Computed values

At the r2SCAN level, Mg2Ir5SiB2 [No. 127] shows a cell volume of 251.8 Å³ and a number of atoms in the cell of 20.
According to r2SCAN-L, AuAgF6 [P312] has a cell volume of 115.8 Å³ and a number of atoms in the cell of 8.
According to LAK, diamond-structure Pb [Fd-3m] has a cell volume of 372.2 Å³, a number of atoms in the cell of 8 and a volume per atom of 46.52 Å³.
At the PBEsol level, MgPb3SnS5 [No. 160] shows a cell volume (hexagonal axes) of 709.5 Å³ and a number of formula units Z of 3.
According to r2SCAN, LaRh6Be3Si [No. 187] has a cell volume (Z = 1) of 150.4 Å³ and a volume per atom of 13.67 Å³.
According to r2SCAN, Ti6RhGa [No. 53] has a cell volume of 255.0 Å³, a number of atoms in the cell of 16 and a volume per atom of 15.94 Å³.
According to r2SCAN+rVV10, Zr2SSeTe2 [Pm] has a cell volume of 166.3 Å³, a number of formula units Z of 1 and a volume per atom of 27.72 Å³.
At the r2SCANh level, Sb2O3 [Pccn] shows a cell volume of 341.4 Å³ and a number of atoms in the cell of 20.
According to r2SCAN+D4, Cs2AgInCl6 double perovskite [Fm-3m] has a cell volume (40 atoms) of 1149 Å³.
According to r2SCAN+rVV10, V2MoTc2Cl15 [No. 5] has a cell volume (Z = 4) of 1778 Å³.
According to r2SCAN, V2CrRh5 [No. 44] (remark: doubtful) has a cell volume (Z = 4) of 431.3 Å³ and a volume per atom of 13.48 Å³.
According to PBEsol, RbTaSCl4 [No. 5] has a cell volume (14 atoms) of 386.2 Å³.